Computed values

CsTaSeS₂ (Cmc2₁, #36) by r2SCAN+rVV10 → net magnetic moment 0.00 μB/formula unit
BaO (barium oxide) (P4̄3m, #215) by r²SCAN → net magnetic moment 0.00 μB/formula unit